First-principles data

Ni2SnTa2 (Cmmm) by PBEsol => wavenumber of the lowest-lying optical phonon at the Brillouin zone centre (negative if imaginary) 78.80 cm⁻¹
Gd3K2RbS6 (C2/m) by PBEsol => wavenumber of the lowest-lying optical phonon at the Brillouin zone centre (negative if imaginary) 78.78 cm⁻¹
CaO6SZr (P312) by PET-OMat-S (machine-learned potential) => wavenumber of the lowest-lying optical phonon at the Brillouin zone centre (negative if imaginary) 55.28 cm⁻¹
Ce4Ge3Mn4Si (I4mm), under 10 GPa pressure by MACE-MPA-0 (machine-learned potential) => wavenumber of the lowest-lying optical phonon at the Brillouin zone centre (negative if imaginary) 69.53 cm⁻¹
Cu2HgS4Si (Pc), sheared by +3% between the [001] and [010] axes by HSE06 => wavenumber of the lowest-lying optical phonon at the Brillouin zone centre (negative if imaginary) 40.59 cm⁻¹
AsSbScY (R3m) by PBEsol => wavenumber of the lowest-lying optical phonon at the Brillouin zone centre (negative if imaginary) 133.9 cm⁻¹
In3Rh2 (P-3m1), -2.4% [0001] uniaxial strain by PET-OMat-S (machine-learned potential) => wavenumber of the lowest-lying optical phonon at the Brillouin zone centre (negative if imaginary) 101.6 cm⁻¹
1T-hafnium diselenide (P-3m1), sheared by +1.5% between the [1-100] and [0001] axes by MACE-MPA-0+D3(BJ) (machine-learned potential) => wavenumber of the lowest-lying optical phonon at the Brillouin zone centre (negative if imaginary) 121.1 cm⁻¹